Simulation summary

Task: estimate the HSE06 + spin-orbit coupling result for tetradymite-type Bi2Te2Se (space group R-3m).
Answer: Seebeck coefficient S (undoped, DOS scattering, 300 K) -427 μV/K, Seebeck coefficient S (undoped, DOS scattering, 600 K) -226 μV/K and Seebeck coefficient S (undoped, DOS scattering, 900 K) -164 μV/K

Task: estimate the G₀W₀@r2SCAN (with r2SCAN's spin-orbit coupling added) result for Sr2La2SiTe2Se (space group R-3m).
Answer: calculated smallest direct gap from G0W0 with spin-orbit coupling 0.39 eV and calculated ΔEg (direct minus fundamental, SOC-corrected G0W0) 0.15 eV